DFT results

## AlGaAs2 (001) [P-4m2] [zincblende (100)]/ZnAs2 (100) [P21/c] interface
r²SCAN+rVV10 with HSE06 band edges results
valence offset (film less substrate): 0.04 eV
conduction offset (film less substrate): 0.91 eV

## MgS (100) [Fm-3m]/SrMg2N2 (10-11) [P-3m1] interface
r²SCAN+rVV10 with HSE06 band edges results
valence offset (film less substrate): -1.40 eV
conduction offset (film less substrate): -0.510 eV

## InAs (111)A [F-43m]/MoS2 (0001) [P63/mmc] interface
r²SCAN+rVV10 with HSE06 band edges results
valence offset (film less substrate): 1.02 eV
conduction offset (film less substrate): -0.14 eV

## ZnTe (111)A [F-43m]/Zn2SiO4 (21-31) [R-3] interface, coincidence cell 2
r²SCAN+rVV10 with HSE06 band edges results
valence offset (film less substrate): 2.85 eV
conduction offset (film less substrate): 0.0309 eV

## GeO2 (10-10) [P3121]/Ba5Nb4O15 (0001) [P-3m1] interface
r²SCAN+rVV10 with HSE06 band edges results
valence offset (film less substrate): -1.62 eV
conduction offset (film less substrate): -0.288 eV

## F-43m InP(100) on P63/mmc MoTe2(0001)
r²SCAN+rVV10 with HSE06 band edges results
valence offset (film less substrate): 0.23 eV
conduction offset (film less substrate): 0.40 eV

## ZrCl2 (0001) [R3m]/PtS (100) [P42/mmc] interface
r²SCAN+rVV10 with HSE06 band edges results
valence offset (film less substrate): -0.444 eV
conduction offset (film less substrate): -0.643 eV

## GaSb (100) [F-43m]/CdZnTe2 (001) [P-4m2] [zincblende (100)] interface, coincidence cell 4
r²SCAN+rVV10 with HSE06 band edges results
remark: not checked against measurements
valence offset (film less substrate): 0.48 eV
conduction offset (film less substrate): -0.43 eV

## Fd-3m CoCr2O4(111) on P63/mmc MoSe2(0001)
r²SCAN+rVV10 with HSE06 band edges results
valence offset (film less substrate): -0.86 eV
conduction offset (film less substrate): 1.59 eV

## PdS (101) [P42/m]/CdTe (110) [F-43m] interface
r²SCAN+rVV10 with HSE06 band edges results
valence offset (film less substrate): -0.468 eV
conduction offset (film less substrate): -0.878 eV

## P42/mnm MgF2(110) on P63mc CdS(11-20), fit 2
r²SCAN+rVV10 with HSE06 band edges results
valence offset (film less substrate): -4.20 eV
conduction offset (film less substrate): 3.24 eV

## CaCl2 (110) [Pnnm]/SiO2 (100) [I-42d] interface
r²SCAN+rVV10 with HSE06 band edges results
valence offset (film less substrate): 1.64 eV
conduction offset (film less substrate): 0.86 eV

## NdNbO4 (010) [C2/c]/Ta3N5 (110) [Cmcm] interface
r²SCAN+rVV10 with HSE06 band edges results
remark: 4f levels left out
valence offset (film less substrate): -2.74 eV
conduction offset (film less substrate): 0.210 eV

## MgF2 (100) [P42/mnm]/YTaO4 (010) [P2/c] interface
r²SCAN+rVV10 with HSE06 band edges results
valence offset (film less substrate): -2.26 eV
conduction offset (film less substrate): 1.74 eV

## Cu3TaS4 (110) [P-43m]/Cu2O (110) [Pn-3m] interface
r²SCAN+rVV10 with HSE06 band edges results
valence offset (film less substrate): -1.02 eV
conduction offset (film less substrate): -0.126 eV

## HfO2 (110) [Fm-3m]/SiSe2 (010) [Ibam] interface
r²SCAN+rVV10 with HSE06 band edges results
valence offset (film less substrate): 0.33 eV
conduction offset (film less substrate): 3.10 eV

## F-43m LiZnN(110) on Pm-3m KMgF3(110)
r²SCAN+rVV10 with HSE06 band edges results
valence offset (film less substrate): 6.96 eV
conduction offset (film less substrate): -0.935 eV

## AlAs (110) [F-43m]/ZnSnAs2 (110) [I-42d] interface, coincidence cell 4
r²SCAN+rVV10 results
remark: this method missed its lab check
valence offset (film less substrate): -0.71 eV
conduction offset (film less substrate): 0.68 eV

## AlAs (110) [F-43m]/CuInSe2 (110) [I-42d] interface
r²SCAN+rVV10 results
valence offset (film less substrate): -0.58 eV

## F-43m ZnSe(110) on P-4m2 HgCdTe2(100) [zincblende (110)]
r²SCAN+rVV10 with HSE06 band edges results
valence offset (film less substrate): -0.78 eV
conduction offset (film less substrate): 1.13 eV

## F-43m InP(110) on I-42d CdGeAs2(110)
r²SCAN+rVV10 with HSE06 band edges results
valence offset (film less substrate): -0.480 eV
conduction offset (film less substrate): 0.448 eV

## LaAlO3 (0001) [R-3c]/NaRhO2 (0001) [R-3m] interface
r²SCAN+rVV10 with HSE06 band edges results
valence offset (film less substrate): -2.16 eV
conduction offset (film less substrate): -0.160 eV

## Pnma LaFeO3(110) on P63/mmc WSe2(0001)
r²SCAN+rVV10 with HSE06 band edges results
valence offset (film less substrate): -0.995 eV
conduction offset (film less substrate): 1.25 eV

## InGaAs2 (001) [P-4m2] [zincblende (100)]/MgSiAs2 (001) [I-42d] interface, coincidence cell 2
HSE06 results
remark: not checked against measurements
valence offset (film less substrate): 0.44 eV
conduction offset (film less substrate): -0.72 eV

## La3TaO7 (110) [Cmcm]/AgScSe2 (10-10) [P-3m1] interface, coincidence cell 2
r²SCAN+rVV10 with HSE06 band edges results
valence offset (film less substrate): -1.40 eV
conduction offset (film less substrate): 2.18 eV

## Nb2O5 (100) [C2/c]/YScO3 (110) [Pnma] interface
r²SCAN+rVV10 with HSE06 band edges results
valence offset (film less substrate): -0.85 eV
conduction offset (film less substrate): -3.04 eV

## R-3m RbTmS2(10-11) on Fd-3m Si(100)
r²SCAN+rVV10 with HSE06 band edges results
remark: 4f levels left out
valence offset (film less substrate): -1.73 eV
conduction offset (film less substrate): 0.34 eV

## Pnma PbBi2S4(001) on F-43m InP(110)
r²SCAN+rVV10 with HSE06 band edges results
valence offset (film less substrate): -0.271 eV
conduction offset (film less substrate): -0.371 eV

## P42/mnm MgF2(110) on I-4 ZnIn2Te4(100)
r²SCAN+rVV10 with HSE06 band edges results
valence offset (film less substrate): -5.47 eV
conduction offset (film less substrate): 2.72 eV

## P4/nmm LaCuOS(102) on Pnma Sb2S3(100)
r²SCAN+rVV10 with HSE06 band edges results
valence offset (film less substrate): 1.21 eV
conduction offset (film less substrate): 2.29 eV

## Xe (100) [Fm-3m]/Li2AgSb (100) [F-43m] interface
r²SCAN+rVV10 with HSE06 band edges results
valence offset (film less substrate): -5.52 eV
conduction offset (film less substrate): 0.780 eV

## TlBiS2 (01-12) [R-3m]/ThOSe (001) [P4/nmm] interface
r²SCAN+rVV10 with HSE06 band edges results
valence offset (film less substrate): 0.71 eV